DFT results

GaRu2Ni2Y4 in Cm, #8 by HSEsol (remark: doubtful: it includes the strain energy of another functional's geometry) => energy relative to the composition-weighted average of Y4Ni4Ga and Y4Ru4Ga in their C2/m forms -24.79 meV/atom